- LiBaHSe (P4/nmm): DFT-r2SCAN unit cell volume (Z = 2) 172.3 Å³
- GaAlNAs (P3m1): DFT-r2SCAN cell volume (4 atoms) 66.12 Å³
- Mo3S3SeTe2 (Cm): r2SCAN+D3(BJ) volume of the unit cell (18 atoms) 376.6 Å³, volume per atom 20.92 Å³
- MoO(PO4) (Cc): r2SCAN+U unit cell volume 346.9 Å³, number of atoms in the cell 28
- V2MoSe4Te2 (P-6m2): rev-vdW-DF2 unit cell volume (9 atoms) 200.7 Å³
- WAlSe2S2 (Cmmm): r2SCAN+SOC unit cell volume 248.3 Å³, number of formula units Z 2
- α-gallium germanium telluride: SevenNet-l3i5+D3(BJ) (machine-learned potential) cell volume (hexagonal axes, Z = 6) 498.9 Å³
- WPtS2Se2 (Pm): rev-vdW-DF2 unit cell volume (6 atoms) 118.0 Å³, volume per atom 19.67 Å³
- magnesium zirconate (MgZrO3) (R-3c): DFT-r2SCAN conventional cell volume (hexagonal axes) 361.5 Å³, number of formula units Z 6, volume per atom 12.05 Å³
- Cu2PtNiAl4 (P4/mmm): r2SCAN+rVV10 unit cell volume (Z = 1) 103.0 Å³, volume per atom 12.87 Å³
- Ba2Ag4InGe3 (P-4m2): DFT-r2SCAN unit cell volume (Z = 1) 239.3 Å³, volume per atom 23.93 Å³
- LaRhIrGa2 (I-4m2): DFT-r2SCAN conventional cell volume 188.3 Å³, number of formula units Z 2
- B2 ScZn (Pm-3m): MACE-MPA-0 (machine-learned potential) unit cell volume (2 atoms) 37.35 Å³
- YInSc3AlN6 (Cm): DFT-PBEsol unit cell volume (Z = 2) 277.4 Å³, volume per atom 11.56 Å³
- EuOH (R-3m): DFT-r2SCAN unit cell volume (hexagonal axes) 244.4 Å³, number of atoms in the cell 18
- KSc2NbO6 (C2/m): DFT-r2SCAN cell volume V (40 atoms) 502.2 Å³
- Ba2CaScTi2O9 (P-3m1): MACE-MPA-0 (machine-learned potential) volume of the conventional unit cell (Z = 1) 198.2 Å³
- Al2NAs (Cm): PET-MAD-S 1.6 (machine-learned potential) unit cell volume (Z = 6) 378.5 Å³
- Ta4Re (I4/m): DFT-PBEsol unit cell volume 169.6 Å³, number of formula units Z 2
- SnSi2CGe2 (P3m1): DFT-PBE (remark: doubtful: the cell's symmetry or starting geometry may have kept it from a lower structure) unit cell volume 121.7 Å³, number of formula units Z 1, volume per atom 20.28 Å³
- Bi2CoSnO6 (R-3m): r2SCAN+U+rVV10 cell volume V (hexagonal axes) 416.1 Å³, number of atoms in the cell 30
- Ca6Sc2N2BiSb3 (C2): GAM unit cell volume 719.3 Å³, number of atoms in the cell 28, volume per atom 25.69 Å³
- InSnBi (P3m1): DFT (LDA) unit-cell volume 82.93 Å³, number of formula units Z 1
- hcp ruthenium metal: DFT-PBE cell volume V 27.51 Å³, number of atoms in the cell 2